Simulation summary

1. Ca2La4Sn2CN [I4/mmm]: DFT (LDA) formation energy -0.8 eV per atom